| compound | space group | method | lowest optical-branch frequency at the BZ center (negative for an imaginary mode) [cm-1] |
|---|---|---|---|
| ZnGa2SiAs4 | I-42m | PET-OMAD-S (machine-learned potential) | 73.81 |
| VNiSi | P63/mmc | PET-OMat-S (machine-learned potential) | 75.22 |